{"formula": "Ba5Pt2Zn5", "sg": "C2/m", "xc": "r2SCAN", "bulk modulus [GPa]": 26}
{"formula": "AgGaSiSe4", "sg": "I-4, no. 82", "case": "N_{Se} defect, in the growth limit that most favours this defect", "xc": "r2SCAN+rVV10 with HSE06 band edges", "formation energy with Fermi level at valence band top (charge +1) [eV]": 4.07, "formation energy with Fermi level at valence band top (charge 0) [eV]": 3.38, "formation energy with Fermi level at valence band top (charge -1) [eV]": 3.52}
{"formula": "InGa5Se5S", "sg": "Cm, no. 8", "case": "at 1 gigapascals", "xc": "rVV10", "volume [Å³/atom]": 25}
{"formula": "Ge/Zn0.4375Cd0.5625S on Ge(110)", "xc": "HSE06 with spin–orbit coupling", "hole barrier from the first layer into the second [eV]": 2.05, "calculated first layer's gap [eV]": 0.716, "calculated second layer's gap [eV]": 2.50}
{"formula": "BaLa2Ti3O10", "sg": "Cmcm, no. 63", "case": "conduction-band electrons", "xc": "HSE06 with spin–orbit coupling", "highest power factor over relaxation time (300 K) [×10¹⁰ W/(m K² s)]": 4.1, "highest power factor over relaxation time (600 K) [×10¹⁰ W/(m K² s)]": 7.9, "highest power factor over relaxation time (900 K) [×10¹⁰ W/(m K² s)]": 12}
{"formula": "CdHgZnSe3", "sg": "Pmm2", "xc": "Stillinger-Weber (force field)", "remark": "without LO-TO splitting", "highest zone-center phonon frequency [cm-1]": 310}
{"formula": "CsMnP", "sg": "P4/nmm, no. 129", "xc": "r2SCAN+rVV10", "remark": "without LO-TO splitting", "highest zone-center phonon frequency [cm-1]": 294}
{"formula": "TaPtCu", "sg": "Pnma, no. 62", "xc": "r2SCAN", "net magnetic moment [μB/atom]": 0.0}
{"formula": "YTeS", "sg": "Cm, no. 8", "xc": "HSE06", "calculated smallest direct gap [eV]": 1.876}
{"formula": "K2SrPbF8", "sg": "P2/m, no. 10", "xc": "r2SCAN", "energy above hull [meV/atom]": 54, "cohesive energy [eV/atom]": 4.08, "density [g/cm³]": 4.45, "formation energy with spin-orbit coupling [eV/atom]": -2.946}
{"formula": "ScAgP2Se6", "sg": "P-31c, no. 163", "case": "2D sheet, 1 monolayer", "xc": "HISS", "calculated smallest direct gap [eV]": 3.102}
{"formula": "GdCuW2O8", "sg": "P-1, no. 2", "xc": "r2SCAN", "bulk modulus [GPa]": 119}
{"formula": "monolayer lead iodide supported on tin(100)", "xc": "r2SCAN+rVV10", "unrelaxed work of separation [J/m²]": 0.247, "spacing [Å]": 3.66, "work function of the contact [eV]": 4.17, "change of vacuum level on adding the sheet [eV]": -0.0928}
{"formula": "VCuAl2", "sg": "P4/mmm", "xc": "r2SCAN", "resistivity times mean free path along worst axis [×10⁻¹⁶ Ω m²]": 24.1}
{"formula": "MnSiO3", "sg": "P21/c, no. 14", "xc": "r2SCAN+U", "elastic constant (C46) [GPa]": -6.3}
{"formula": "Ti8Al4C3O", "sg": "P-3m1", "xc": "r2SCAN", "mean interband ε2 from 800 to 2500 nm": 30}